Ca$_{3}$Cu$_{2}$Zn$_{2}$P$_{4}$ (P$\bar{3}$m1) / HSE06 / calculated energy gap 0.65 eV